DFT results

| Compound | Symmetry | System | Theory | Result | experiment |
|---|---|---|---|---|---|
| orthorhombic Ba2OI2 | Ibam, orthorhombic | - | r2SCAN+rVV10 | modulus of rigidity 10.7 GPa; Young's modulus 28.4 GPa; Poisson's ratio σ 0.33; volumetric mass density 5.10 g/cc; bulk modulus 27.3 GPa; Ranganathan–Ostoja-Starzewski anisotropy index 1.7 | - |
| orthorhombic Sn2Fe8B3 | Pmmn, orthorhombic | - | r2SCAN | density of states at the Fermi level 0.50 per eV per atom | - |
| AlAs1−xSbx (x = 0.1875)/AlAs1−xSbx (x = 0.0625) heterostructure grown on GaAs(001) | - | - | HSE06+SOC | barrier height for electrons going from the first layer to the second layer -0.006 eV; barrier height for holes going from the first layer to the second layer 0.249 eV; calculated bandgap of the first layer 1.535 eV; calculated bandgap of the second layer 1.778 eV | - |
| monoclinic TiZr2Pb3O9 | Cm, monoclinic | - | r2SCAN | formation enthalpy -2.65 eV/atom | - |
| orthorhombic Ge2Ta2O7 | Cmc21, orthorhombic | n-type carriers | HSE06+SOC | maximum PF/τ at 300 K 4.8 ×10¹⁰ W/(m K² s); maximum PF/τ at 600 K 11 ×10¹⁰ W/(m K² s); maximum PF/τ at 900 K 18 ×10¹⁰ W/(m K² s) | - |
| orthorhombic Ge8SiC | Imm2, orthorhombic | - | r2SCAN | frequency of the lowest Γ-point optical mode (negative values denote imaginary frequencies) 66.58 1/cm | - |
| cubic ordered Mg0.5Cd0.5Cu | Fm-3m, cubic | - | LDA | calculated band gap 0.00 eV | - |
| Ti4CoAg | P4/mmm | - | r2SCAN | calculated band gap 0.00 eV | - |
| orthorhombic VBa2S3F2 | Pnma, orthorhombic | - | r2SCAN | vibrational free energy at 50 K 35 meV atom⁻¹; vibrational free energy at 100 K 32 meV atom⁻¹; vibrational free energy at 200 K 13 meV atom⁻¹; vibrational free energy at 298 K -15 meV atom⁻¹; vibrational free energy at 600 K -145 meV atom⁻¹; vibrational free energy at 1000 K -375 meV atom⁻¹ | - |
| zinc-blende beryllium selenide | F-43m, cubic | - | HSE06 | calculated band gap 3.52 eV | band gap = 4.2 eV |
| tetragonal ordered Cu3Sn0.5Ge0.5 | P4/mmm, tetragonal | - | rMS-RPBEl | average DOS within approximately ±0.2 eV of the Fermi level 0.310 states/eV per atom | - |
| Eu2Sn | P63/mmc | - | r2SCAN | calculated band gap with SOC 0.00 eV | - |